First-principles data

crystal; symmetry; system; theory; result
Ti2Li; P63/mmc; -; PBEsol; K_0 74 GPa
ScAlN2; P3m1; -4.5% biaxial strain in (0001), no Poisson relaxation; LAK; electron effective mass 0.82 m₀